Calculated properties

1. LiCuGeS3 in P21/m: r2SCAN+rVV10 unit cell volume 234.2 Å³, number of formula units Z 2
2. AlWCAs in No. 156: r2SCAN unit cell volume 64.02 Å³, number of formula units Z 1, volume per atom 16.01 Å³
3. Lu<sub>12</sub>AsPS<sub>8</sub> in No. 38: r2SCAN+rVV10 unit cell volume (44 atoms) 885.7 Å³
4. half-Heusler TiCoSb in F-43m: PBE0 unit cell volume (12 atoms) 196.4 Å³
5. HgBe<sub>3</sub>S<sub>3</sub>Te in No. 156: PBEsol unit cell volume 149.4 Å³, number of atoms in the cell 8
6. barium acetylide (BaC<sub>2</sub>) in No. 15: PET-OMAD-S (machine-learned potential) unit cell volume (Z = 4) 271.9 Å³
7. Np<sub>2</sub>Se<sub>5</sub> in No. 137: PBEsol unit cell volume (Z = 2) 300.4 Å³
8. ScPt<sub>5</sub>As in No. 123: MACE-MPA-0 (machine-learned potential) unit cell volume (7 atoms) 115.5 Å³, volume per atom 16.50 Å³